{"compound": "Si2GeC3", "space_group": "Cm, monoclinic", "system": "+0.8% biaxial strain in the (100) plane", "method": "DFT-r2SCAN", "longest distance from Ge to its first shell of neighbours [Å]": 1.985, "strain normal to the (100) plane [%]": -0.153}